Q: What does PET-OMAD-S (machine-learned potential) give for O4 P1 Ti1 (space group Cmcm)?
A: The unit cell volume is 254.9 Å³ and the number of atoms in the cell is 24.

Task: estimate the PET-OMat-S+D3(BJ) (machine-learned potential) result for P2TeSeS (space group C2/m).
Answer: unit cell volume (Z = 4) 445.2 Å³ and volume per atom 22.26 Å³